vdW-DF gives AgIn2Sn2 in Fmm2 a unit cell volume of 561.8 Å³, a number of formula units Z of 4 and a volume per atom of 28.09 Å³.